Calculated properties

- Ca2Fe2N3 in C2/m, No. 12: PBEsol+DMFT electronic specific heat coefficient Cel/T 25.452 mJ/(mol K²)
- CaBi2S4 in Pnma, No. 62: r2SCAN+rVV10 phonon entropy Sph(50 K) 35.7 J/(mol K), phonon entropy Sph(100 K) 94.5 J/(mol K), phonon entropy Sph(200 K) 188.3 J/(mol K), phonon entropy Sph(298 K) 252.7 J/(mol K), phonon entropy Sph(600 K) 371.0 J/(mol K), phonon entropy Sph(1000 K) 459.2 J/(mol K)
- Ti2Mn3Ge in P63/mmc: r²SCAN energy above the convex hull 59 meV/atom, crystal binding energy relative to isolated atoms 4.11 eV per atom, density of states at the Fermi energy 0.58 per eV per atom, unrenormalized Sommerfeld coefficient γ0 8.28 mJ/(mol K²), calculated density 6.51 g/cc
- EuIrP in P2_13, No. 198: r²SCAN energy above the convex hull 0.0 meV/atom, crystal binding energy relative to isolated atoms 5.45 eV per atom, density of states at the Fermi energy 0.80 per eV per atom, unrenormalized Sommerfeld coefficient γ0 5.64 mJ/(mol K²), calculated density 10.2 g/cc, energy of formation including the spin-orbit interaction -1.211 eV per atom
- Ni2RhTe4 in P-1, No. 2: r²SCAN energy above the convex hull 25 meV/atom, crystal binding energy relative to isolated atoms 3.70 eV per atom, density of states at the Fermi energy 0.45 per eV per atom, unrenormalized Sommerfeld coefficient γ0 7.42 mJ/(mol K²), calculated density 8.01 g/cc, energy of formation including the spin-orbit interaction -0.285 eV per atom
- LaSbSiO6 in P6322: r2SCAN, quasi-harmonic to first order, at constant pressure, with the electrons' part, if any constant-pressure heat capacity Cp at 300 K computed with the r2SCAN functional 158.4 J/(mol K)
- CoGe4 in P3_121, No. 152: PBEsol+DMFT electronic specific heat coefficient Cel/T 2.595 mJ/(mol K²)
- VCoPtPd in I-4m2, (100) surface, 3.7 Å film: PBEsol+DMFT electronic specific heat coefficient Cel/T 27.880 mJ/(mol K²)
- Sc2ZrZn6 in P6/mmm, No. 191: r²SCAN energy above the convex hull 9 meV/atom, crystal binding energy relative to isolated atoms 2.90 eV per atom, density of states at the Fermi energy 0.54 per eV per atom, unrenormalized Sommerfeld coefficient γ0 11.52 mJ/(mol K²), calculated density 6.20 g/cc
- PbV6O11 in C2/m, No. 12: r2SCAN+U energy above the convex hull 10 meV/atom, density of states at the Fermi energy 0.07 per eV per atom, unrenormalized Sommerfeld coefficient γ0 3.1 mJ/(mol K²), calculated density 5.91 g/cc, energy of formation including the spin-orbit interaction -2.367 eV per atom
- Ti2PdSi2 in P4/mbm: PBEsol+DMFT electronic specific heat coefficient Cel/T 7.135 mJ/(mol K²)
- Ru2ZrAl in P4/mmm: r²SCAN energy above the convex hull 29 meV/atom, crystal binding energy relative to isolated atoms 6.18 eV per atom, density of states at the Fermi energy 0.47 per eV per atom, unrenormalized Sommerfeld coefficient γ0 4.40 mJ/(mol K²), calculated density 8.67 g/cc
- NaCl-type TmSb: r2SCAN+rVV10 (remark: 4f levels left out) energy above the convex hull 0.0 meV/atom, density of states at the Fermi energy 0.11 per eV per atom, unrenormalized Sommerfeld coefficient γ0 0.52 mJ/(mol K²), calculated density 8.58 g/cc, energy of formation including the spin-orbit interaction -1.324 eV per atom
- ErB2C2 in P4/mbm, No. 127: r²SCAN energy above the convex hull 0.0 meV/atom, density of states at the Fermi energy 0.17 per eV per atom, unrenormalized Sommerfeld coefficient γ0 1.95 mJ/(mol K²), calculated density 7.14 g/cc
- CsAuF4 in Immm, No. 71: r²SCAN phonon entropy Sph(50 K) 43.2 J/(mol K), phonon entropy Sph(100 K) 92.4 J/(mol K), phonon entropy Sph(200 K) 162.6 J/(mol K), phonon entropy Sph(298 K) 211.8 J/(mol K), phonon entropy Sph(600 K) 307.8 J/(mol K), phonon entropy Sph(1000 K) 382.2 J/(mol K)
- CoGa in R-3m, No. 166: PBEsol coefficient of linear expansion at 300 K averaged over the three principal axes 11.78 ppm/°C, Grüneisen parameter at 300 K 2.098, Cp (300 K) 48.06 J/(mol K), standard entropy at 298.15 K 58.76 J/(mol K)
- Mg5InGa2 in Imm2, No. 44: r²SCAN energy above the convex hull 66 meV/atom, crystal binding energy relative to isolated atoms 2.17 eV per atom, density of states at the Fermi energy 0.37 per eV per atom, unrenormalized Sommerfeld coefficient γ0 7.04 mJ/(mol K²), calculated density 3.80 g/cc
- Ba3Zn4Sn4 in Immm: r²SCAN energy above the convex hull 12 meV/atom, crystal binding energy relative to isolated atoms 2.83 eV per atom, density of states at the Fermi energy 0.25 per eV per atom, unrenormalized Sommerfeld coefficient γ0 6.4 mJ/(mol K²), calculated density 6.01 g/cc, energy of formation including the spin-orbit interaction -0.553 eV per atom
- BaYMn4P4 in P4/mmm, No. 123, at 1.5 GPa: PBEsol+DMFT electronic specific heat coefficient Cel/T 87.86 mJ/(mol K²)
- RuPd3Al4 in Im-3m: PET-OMAD-S (machine-learned potential) coefficient of linear expansion at 300 K averaged over the three principal axes 12.20 ppm/°C, Grüneisen parameter at 300 K 2.267, Cp (300 K) 186.72 J/(mol K), standard entropy at 298.15 K 230.32 J/(mol K)
- Ba5InBr5 in C2/m, No. 12: r2SCAN+rVV10 energy above the convex hull 74 meV/atom, crystal binding energy relative to isolated atoms 3.72 eV per atom, density of states at the Fermi energy 0.21 per eV per atom, unrenormalized Sommerfeld coefficient γ0 5.4 mJ/(mol K²), calculated density 4.31 g/cc
- Y2CuZnAs2O2 in P-4m2, No. 115: r²SCAN phonon entropy Sph(50 K) 28.0 J/(mol K), phonon entropy Sph(100 K) 83.2 J/(mol K), phonon entropy Sph(200 K) 176.0 J/(mol K), phonon entropy Sph(298 K) 243.2 J/(mol K), phonon entropy Sph(600 K) 374.4 J/(mol K), phonon entropy Sph(1000 K) 473.6 J/(mol K)
- L12 Fe3Al in Pm-3m, No. 221: PBEsol+DMFT electronic specific heat coefficient Cel/T 116.68 mJ/(mol K²)
- Mn3Co5 in Pmm2, No. 25, +3% biaxial strain in the (001) plane: PBEsol+DMFT electronic specific heat coefficient Cel/T 53.072 mJ/(mol K²)
- diopside-type CaMgGe2O6: r²SCAN phonon entropy Sph(50 K) 9 J/(mol K), phonon entropy Sph(100 K) 39 J/(mol K), phonon entropy Sph(200 K) 113 J/(mol K), phonon entropy Sph(298 K) 178 J/(mol K), phonon entropy Sph(600 K) 324 J/(mol K), phonon entropy Sph(1000 K) 444 J/(mol K)
- Mo2VSe2Te4 in P3m1, No. 156, +2% biaxial strain in the (0001) plane: PBEsol+DMFT electronic specific heat coefficient Cel/T 22.869 mJ/(mol K²)
- Y5Ni2Au2 in Cmce, No. 64: r²SCAN energy above the convex hull 58 meV/atom, crystal binding energy relative to isolated atoms 4.64 eV per atom, density of states at the Fermi energy 0.68 per eV per atom, unrenormalized Sommerfeld coefficient γ0 14.40 mJ/(mol K²), calculated density 7.59 g/cc, energy of formation including the spin-orbit interaction -0.574 eV per atom
- SrNiAuZn in R3m, No. 160: PBEsol+DMFT electronic specific heat coefficient Cel/T 4.828 mJ/(mol K²)
- LaCu3Au2 in P6/mmm, No. 191: r²SCAN energy above the convex hull 84 meV/atom, crystal binding energy relative to isolated atoms 4.10 eV per atom, density of states at the Fermi energy 0.50 per eV per atom, unrenormalized Sommerfeld coefficient γ0 7.08 mJ/(mol K²), calculated density 11.19 g/cc, energy of formation including the spin-orbit interaction -0.375 eV per atom
- Li2LaNi in Cmcm, No. 63: PBEsol+DMFT electronic specific heat coefficient Cel/T 7.172 mJ/(mol K²)
- Pt13In9 with 4 of 9 In atoms replaced by Ga: r²SCAN relative formation volume ΔVf/V_elements -9.28 %, ΔfH -0.554 eV/atom, energy relative to the lowest-energy decomposition products 0.048 eV/atom
- La2ZrTiSi2 in P-4m2: PBEsol+DMFT electronic specific heat coefficient Cel/T 23.622 mJ/(mol K²)